cubic AlZr3C (space group Pm-3m, cubic) / PBEsol / unit cell volume (5 atoms) 90.06 Å³ / volume per atom 18.01 Å³
monoclinic Pd8Os8Ti3Hf9 (space group C2/m, monoclinic) / r2SCAN / cell volume (56 atoms) 920.1 Å³